DFT results

With r2SCAN+rVV10, we obtain for PtTa2Te5Se in Cm, No. 8 a unit cell volume of 482.5 Å³ and a number of atoms in the cell of 18. Calculations on Ac2Al3Si in Pmm2, No. 25 with r²SCAN yield a unit cell volume (6 atoms) of 159.4 Å³. Calculations on Ba2Zn2Ge in C2/c, No. 15 with PET-OMAD-S (machine-learned potential) (remark: doubtful: it relaxed to a cell whose proportions differ from the given one's by over 8%) yield a unit cell volume (20 atoms) of 548.2 Å³. With r²SCAN, we obtain for CaTiC in P4/nmm, No. 129 a unit cell volume of 1596 Å³ and a number of formula units Z of 26. Calculations on Bi2Ti2O7 in Ima2, No. 46 with r²SCAN yield a unit cell volume of 572.9 Å³ and a number of atoms in the cell of 44. Calculations on L12 Ag3Mg with EAM (force field) yield a unit cell volume (Z = 1) of 72.69 Å³. Calculations on Ba2SrO3 in Immm, No. 71 with mBEEF yield a unit cell volume of 241.6 Å³, a number of atoms in the cell of 12 and a volume per atom of 20.13 Å³. With PBEsol, we obtain for KLi2AgI4 in Aem2, No. 39 a unit cell volume of 1190 Å³ and a number of atoms in the cell of 32. With HSE06, we obtain for D022 VAl3 a unit cell volume (8 atoms) of 115.0 Å³ and a volume per atom of 14.37 Å³. With PBEsol, we obtain for Sc5YGaN7 in R3m, No. 160 a unit cell volume (hexagonal axes, Z = 3) of 477.2 Å³ and a volume per atom of 11.36 Å³. With r²SCAN, we obtain for Cd2SiO4 in I-42m, No. 121 a unit cell volume (14 atoms) of 214.2 Å³ and a volume per atom of 15.30 Å³. Calculations on Ga3AlN3Sb in Cm, No. 8 with r²SCAN yield a unit cell volume (16 atoms) of 232.5 Å³.